First-principles data

Crystal; Symmetry; System; Functional; Remark; Result
Bi2Co2Fe4Ga; #63; -; r2SCAN; -; "largest atomic moment 3.00 μB; magnetisation 1.17 T; size of the spin polarisation at Fermi level 20 %"
LaGa0.75Sc0.25O3/SrSnO3 on SrHf0.5Ge0.5O3(001); -; -; a dielectric-dependent hybrid + spin-orbit coupling; -; "hole barrier from the first layer into the second 0.728 eV; calculated first layer's gap 6.44 eV; calculated second layer's gap 4.58 eV"
Mn2CrVSe6; R3; -; r2SCAN; -; "states at the Fermi level per eV per atom of its element (Mn 3d) 0.17; states at the Fermi level per eV per atom of its element (Cr 3d) 0.16; states at the Fermi level per eV per atom of its element (V 3d) 1.37; states at the Fermi level per eV per atom of its element (Se 4p) 0.32"
Ba8Pt3As; R-3m; -; r2SCAN+rVV10; -; "shear modulus 6.0 GPa; Young's modulus 15.9 GPa; Poisson ratio 0.33; density 5.25 g/cm³; hydrostatic bulk modulus 14.7 GPa; universal anisotropy index 1.5"
Ga3Mg2; #166; -; PET-OMat-S (machine-learned potential); without LO-TO splitting; highest zone-center phonon frequency 252 cm-1
Ni2Sc3Zn; #123; +2.4% isotropic strain within the (100) plane; PBEsol; -; "lattice constant c 9.793 Å; density 5.319 g/cm³; mean distance to the nearest neighbour 2.749 Å; shortest distance from Zn to its first shell of neighbours 2.885 Å; longest distance from Zn to its first shell of neighbours 3.321 Å; strain normal to the (100) plane -2.273 %"
NiO14Re2WZn2; #163; -; r2SCAN+rVV10; -; bulk modulus 63 GPa
cubic NaBr(110) grown on tetragonal K2PdCl4(201); -; -; r2SCAN+rVV10 with HSE06 band edges; -; "valence offset (film less substrate) -0.02 eV; conduction offset (film less substrate) 2.27 eV"